DFT results

r²SCAN+U predicts that rhombohedral La2NiOsO6 in R-3, #148 has a magnitude of the Ni spin magnetic moment with spin-orbit coupling of 1.66 Bohr magnetons, a magnitude of the Os spin magnetic moment with spin-orbit coupling of 0.91 Bohr magnetons and a total ms (with SOC) of 0.06 μB per formula unit.
r²SCAN+rVV10 gives triclinic C6H13N3O2S in P-1, #2 a hole eff. mass (10° from [1−1−1]) of 2.7 m₀, a hole eff. mass (24° from [110]) of 3.7 m₀ and a hole eff. mass (12° from [1−11]) of 6.6 m₀.